Task: estimate the r2SCAN meta-GGA result for Pt$_3$Al intermetallic in R-3c, rhombohedral.
Answer: net magnetic moment 0.00 μB/formula unit

Q: What does OFR2 give for L21 GdCu$_2$In (remark: other calculations of this phase find no net moment)?
A: The magnetic moment is 7.06 μB per formula unit.

Q: What does DFT (PBEsol) give for nickel copper zinc nitride (Ni$_6$CuZnN$_2$) in Pm-3m, cubic (remark: the magnetic order is undecided)?
A: The net moment per formula unit is 0.00 μB.

Task: estimate the r2SCAN meta-GGA result for monoclinic FeGe.
Answer: total spin moment per formula unit 2.3 μB